{"compound": "MnNi9Ga2", "space_group": "P4/mmm, #123", "method": "DFT-r2SCAN", "formation enthalpy [eV/atom]": -0.25}
{"compound": "Rb2MnI4", "space_group": "P21/m, #11", "method": "r²SCAN+rVV10", "formation enthalpy [eV/atom]": -1.34}